Crystal & Case & Theory & Binding energy of the two layers [J/m²] \\
\hline
BiAsSe2Te & isolated sheet, bilayer, 0° twist, Te atop Bi & LDA & 0.233 \\
InTe & sheet, two layers, turned 180°, Te over Te & r²SCAN+D4 & 0.104 \\
InGaSSe & isolated sheet, 2L, θ = 180°, S atop Se & PET-MAD-S 1.6+D3(BJ) (machine-learned potential) & 0.161 \\
SnZnTe2 & sheet, two layers, parallel, Te over a hollow & r²SCAN+D3(BJ) & 0.261 \\